DFT results

formula & symmetry & functional & states at the Fermi level [per eV per atom] \\
\hline
Sr2Pt3AuSb4 & P-4m2, tetragonal & r2SCAN & 0.35 \\
Cu2Ag2Au7 & Imm2, orthorhombic & r2SCAN & 0.26 \\
Sr6PtBi2 & P-62m & r²SCAN+rVV10 & 0.34 \\
Ni5SiTe2 & I4/mmm, tetragonal & r²SCAN+rVV10 & 0.50 \\
Sc4RuRh2 & R-3m, rhombohedral & r2SCAN & 0.56 \\
AgAu3Sn2 & Cmcm, orthorhombic & r2SCAN & 0.34 \\
La2Au3ZnIn4 & P-4m2, tetragonal & r2SCAN & 0.45 \\
Sc4Ti2N3S3 & C2/c & r2SCAN & 0.28 \\
ZrPdGa5 & P4/mmm, tetragonal & r2SCAN & 0.35 \\
Sc4MnRu3 & I4/mmm & r2SCAN & 0.55 \\
ZrIr6Ga5 & Cmmm, orthorhombic & r2SCAN & 0.23 \\
YZnIn6 & P4/mmm, tetragonal & r2SCAN & 0.46 \\